When barium zinc silicide (Ba4ZnSi3) (space group Pmm2) is calculated with r2SCAN, the ⟨q_Bader⟩(Ba) is 1.11 e, the ⟨q_Bader⟩(Zn) is -0.74 e and the ⟨q_Bader⟩(Si) is -1.24 e.
When potassium nickel iridium bromide (KNiIrBr6) (space group P312) is calculated with r²SCAN+U+rVV10, the energy above hull (E_hull) is 39 meV per atom, the theoretical density is 4.83 g cm⁻³ and the ΔHf (incl. SOC) is -0.792 eV/atom.
We ran r2SCAN on Hf3Pd4Bi2Sb2 (space group I-42m) and found that its electron effective mass mn* (density of states) is 0.30 m₀, its effective density of states in the conduction band at 300 K is 4.2e+18 cm^-3, its energy distance from the lowest conduction band to the next is 0.31 eV, its hole eff. mass is 0.51 m₀, its effective hole mass for density of states calculations is 1.6 m₀ and its effective density of states for holes at T = 300 K is 4.9e+19 cm^-3.
We ran r2SCAN on Ca3Cu2Zn4 intermetallic (space group C2/m) and found that its elastic shear modulus is 17.8 GPa, its Young's modulus E is 47.7 GPa, its Poisson's ratio is 0.34, its theoretical density is 4.57 g cm⁻³, its bulk modulus under hydrostatic loading is 49.1 GPa and its A^U is 0.80.
When the (001) face of FeNiPtCu intermetallic (space group Pmmm) is calculated with r2SCAN, the surface energy is 2.12 J/m2.
We ran PBE0 on C on O's site next to Y on Hf's site in monoclinic HfO2 (space group P21/c) (remark: C_O–Y_Hf(+5) has rearranged away from the named sites; C_O–Y_Hf(+5) may not be converged) and found that its ε(+5/+3) − Ev is 2.68 eV.
When barium niobium oxide (Ba5Nb3O13) (space group P6_3/m) is calculated with PBEsol, the calculated energy gap is 0.59 eV.
When Cu2Ti3Sb(PO4)6 (space group R3) is calculated with r²SCAN+U, the energy above hull (E_hull) is 59 meV per atom, the theoretical density is 3.54 g cm⁻³ and the ΔHf (incl. SOC) is -2.424 eV/atom.
When thallium praseodymium telluride (TlPr4Te3) (space group I4/mmm) is calculated with r²SCAN+rVV10, the heat of formation is -1.47 eV/atom.
When Ba2Cu4Sn3Bi (space group P-4m2) (-2% biaxial strain in the (100) plane) is calculated with HSE06, the strain energy Es is 6.479 meV per atom and the mean in-plane normal stress in the tension-positive convention is -2.112 GPa.
When Au4 Ba2 Ga1 In2 Zn1 (space group C222) ((001) biaxial strain, ε∥ = +2%, ε⊥ = 0) is calculated with HSE12s, the N(E) within ~0.2 eV of EF is 0.503 states/eV per atom, the strain energy Es is 7.096 meV per atom and the mean in-plane normal stress in the tension-positive convention is 2.078 GPa.
We ran r2SCAN on AgZn2F6 (space group P42/mnm) and found that its largest sphere-integrated spin magnetisation is 0.57 μ_B and its stabilization energy of the best altermagnetic state over the best competing magnetic state is -12 meV per magnetic atom.
We ran PBEsol on Nb4ZnGeC2 (space group P-6m2) and found that its bulk modulus K is 186 GPa.
We ran r2SCAN on Mg2 P4 Si1 Sn1 (space group I-4) (at 300 kelvin) and found that its lattice component of thermal conductivity (κl) is 17 W/(m K), its isotopically pure κph is 18 W/(m K), its polycrystalline lattice thermal conductivity (100 nm grain size) is 6.8 W/(m K), its thermal diffusivity of the lattice is 11 mm²/s, its constant-volume heat capacity is 1.55 MJ/(m³ K) and its heat-capacity-weighted relative anharmonic linewidth (% of phonon frequency) is 0.60.
We ran GFN1-xTB (tight binding) on TaPd7 intermetallic (space group Fm-3m) and found that its atomic volume is 15.2 Å³ per atom.
We ran HSE06 on AgPSe4 (space group P-1) and found that its calculated min. direct gap is 1.13 eV and its calculated band gap with SOC is 1.03 eV.